Calculations on hexagonal AlSi2C2N in P6_3mc with r2SCAN meta-GGA yield a unit-cell volume of 124.6 Å³ and a number of atoms in the cell of 12. With r2SCAN+D4, we obtain for montroydite (HgO) in Pnma a unit-cell volume (8 atoms) of 130.7 Å³. Calculations on tetragonal Ca2ZnNSb in P4/mmm with optB86b-vdW yield a unit-cell volume (Z = 1) of 99.37 Å³. With r2SCAN+rVV10, we obtain for PbHfF8 in C2/m a unit-cell volume (20 atoms) of 269.4 Å³ and a volume per atom of 13.47 Å³.